Calculated properties

Formula  Symmetry  Case  Theory  Remark  Result  measured
Hf1 S4 Sn1  P3m1, no. 156  +3% [1-100] uniaxial strain  HSE06+D3  -  calculated VBM–CBM gap 1.99 eV  -
Os1 Re3 Y1 Zr1  P-6m2, no. 187  -  r²SCAN  -  mean atomic volume 17.8 Å³ per atom  -
Mg1 Se1 Te1 Zn1  R3m, no. 160  -  r²SCAN+rVV10 shifted to the HSE06 gap  -  RI (long-wavelength limit) 2.41; ε∞ 5.82; index of refraction n for 589 nm light 2.58; double refraction at long wavelengths 0.053; birefringence value (Δn) at λ = 589 nm 0.090; direct optical absorption onset E_onset at 1 μm⁻¹ 2.61 eV  -
Ba1 Ca1 Si2 Zn2  P-3m1, no. 164  -  GGA-PBEsol  -  minimum optical phonon frequency ω_min at the Γ point (imaginary modes negative) 85.16 cm^-1  -
Cr1 Ru1 Sb6  C2/m, no. 12  -  r²SCAN+rVV10  -  nearest-neighbour bond length d(Ru–Sb) 2.61 Å; nearest-neighbour bond length d(Cr–Sb) 2.70 Å  -
Ca2 In6 Pd1  P-3m1, no. 164  -  r²SCAN  -  worst-axis resistivity scaling figure of merit ρ0 × λ 15.7 ×10⁻¹⁶ Ω m²  -
Cs1 F6 Fe1 Mo1  Imma, no. 74  -  r²SCAN+U  -  ΘCW -69 K  -
Cl6 Er1 In1 Sn1  P312, no. 149  -  r²SCAN+rVV10  -  mean atomic volume 31.4 Å³ per atom  -
LiIn4AlS8  F-43m  -  r²SCAN  -  density 4.13 g/cm^3; energy above the convex hull of competing phases 35 meV atom⁻¹; cohesive energy 3.68 eV per atom  -
Bi2 Ni2 Pr1  P4/nmm, no. 129  -  r²SCAN  -  density 10.3 g/cm^3  -
Al2 Au1 Pt1 Sr1  P4/nmm, no. 129  -  r²SCAN  -  mean atomic volume 20.5 Å³ per atom  -
monoclinic As2S3(010) on tetragonal MnF2(100)  -  -  r²SCAN+rVV10 with HSE06 band edges  -  VBO (film − the substrate) 0.77 eV; CBO (film − the substrate) -1.34 eV  -
Ca4Pd4Si3  C2/c  -  r²SCAN  -  3d-projected local density of states at the Fermi level per eV per calcium atom 0.25; 4d-projected local density of states at the Fermi level per eV per palladium atom 0.19; 3p-projected local density of states at the Fermi level per eV per silicon atom 0.50  -
As1 Bi1 Sr2 Zn1  P2_1/m, no. 11  -  r²SCAN+rVV10  -  nearest-neighbour bond length d(Zn–As) 2.34 Å; nearest-neighbour bond length d(Zn–Bi) 2.74 Å; nearest-neighbour bond length d(Sr–As) 2.99 Å  -
MnCo3Si4  R3  -  r²SCAN  -  magnitude of the Co quadrupole coupling constant 46.3 MHz; highest-frequency Co NQR line 9.88 MHz  -
ScNb3O6  P6322  -  an optimally tuned hybrid (PBE-based, with a spin-orbit correction)  -  calculated band gap indirectness (E_dir − Eg) from the optimally tuned hybrid 0.00 eV  -
stannite Cu2CdSiTe4  I-42m  +2% biaxial strain in the (110) plane  r²SCAN  -  cell length a 6.166 Å; cell length c 12.09 Å; density 5.623 g/cm^3; mean nearest-neighbour (NN) spacing 2.612 Å; d_min(Cu–first shell) 2.592 Å; longest center-to-vertex distance in the Cu coordination polyhedron 2.607 Å  unstrained Cu2CdSiTe4 (stannite, I-42m): density 5.86 g/cm³ (300 K, X-ray); unstrained Cu2CdSiTe4 (tetragonal, I-42m): a = 6.12, c = 11.79 Å
Bi1 Sb2 Ti8  C2/m, no. 12  -  r²SCAN  -  elastic constant C11 140 GPa; elastic constant C12 92.7 GPa; elastic constant C13 60.4 GPa; elastic constant C22 133 GPa; elastic constant C23 82.5 GPa; elastic constant C33 171 GPa  -
Al5 Ga1 P3 Sb3  Pmm2, no. 25  -  r²SCAN  -  mean atomic volume 24.5 Å³ per atom  -
Ag3 Cu3 Ge1 P12 Si6 Sn3  R3m, no. 160  -  HSE06  -  calculated Eg^dir 0.63 eV; density 4.64 g/cm^3  -
polar orthorhombic HfO2  -  interstitial gold (Au_i) diffusion, -1 charge state  r²SCAN  In r2SCAN a form with the displaced host atom further from the guest, or the host further rearranged, lies up to 0.1 eV below the lowest compact form  Em along [0 0 1] 1.36 eV; (0 1 0) in-plane migration barrier (upper bound) 1.48 eV; upper bound for the barrier height of long-range 3-D migration 2.66 eV  -
As1 Li3 O4  Pmn2_1, no. 31  -  r²SCAN  -  Vzz(As) 0.33 ×10²¹ V/m²; arsenic electric field gradient (EFG) asymmetry parameter 0.93; magnitude of the As quadrupole coupling constant 2.49 MHz; highest-frequency As NQR line 1.41 MHz  -
Mo7 V1  R-3m, no. 166  -  r²SCAN  -  electronic DOS at the Fermi energy 0.49 per eV per atom  -
stibioclaudetite (SbAsO3)  -  (010) surface  r²SCAN+rVV10  -  E_surf 0.20 J/m^2  -
Rh3 Te8(11-20)  R-3, no. 148  -  r²SCAN+rVV10  -  WF 4.93 eV  -
1T-NbSe2  -  -2.4% [11-20] uniaxial strain  rVV10  -  density of states within about 0.2 eV of the Fermi energy 0.601 states/eV per atom; average Fermi velocity 4.568 10⁵ m/s; energy difference ΔE with respect to the unstrained lattice 4.532 meV atom⁻¹; uniaxial stress σ (positive in tension) -2.834 GPa  -
Tl2ReOCl5  I4mm  -  r²SCAN+rVV10  -  electron band mass 2.30 m_e  -
Mo4 Nb1 W3  Pmmm, no. 47  -  r²SCAN  -  mean atomic volume 16.0 Å³ per atom  -
Ba1 Sr2 Te3  P-3m1, no. 164  -  r²SCAN+rVV10 and r²SCAN  -  average LO phonon energy 19 meV  -
Ag(111) coating on NbN(001)  -  -  r²SCAN+rVV10  -  W_sep 1.65 J/m^2; work of adhesion (lesser of the work of separation and twice the metal surface energy) 1.65 J/m^2; Young–Dupré contact angle 70.8 deg; interfacial spacing d 2.66 Å  -
Ga3 Ir4 La2 Ni1  P-4m2, no. 115  -  r²SCAN  -  worst-axis resistivity scaling figure of merit ρ0 × λ 52.6 ×10⁻¹⁶ Ω m²; spin polarization P of the electric current 15 %  -
Hf6RhGa2  P-62m  -  SevenNet-0 (machine-learned potential)  -  formation energy from the elements -0.46 eV per atom  -